CsPaBr6 (space group R-3m) | r2SCAN+rVV10 | electron DOS effective mass: 31 m₀ | Nc at 300 K: 4.4e+21 cm⁻³ | energy distance from the lowest conduction band to the next: 0.23 eV | effective hole mass: 2.2 m₀ | DOS effective mass m*_DOS (holes): 5.8 m₀ | effective DOS Nv (T = 300 K): 3.5e+20 cm⁻³
InZr3N5 (space group Cm) | DFT-r2SCAN | theoretical band-gap energy: 2.41 eV
RbAlTe2 (space group C2/c), on the lattice of CsAlTe2 | DFT-PBEsol | lowest q = 0 optical phonon frequency ν_opt (minus sign if imaginary): 17.20 cm^-1 | mean clamped-ion dielectric constant: 4.892 | long-wavelength index of refraction (isotropic average): 2.212
KUWO6 (space group Imma) | r2SCAN+U | E_hull: 60 meV/atom | ρ: 5.95 g/cm3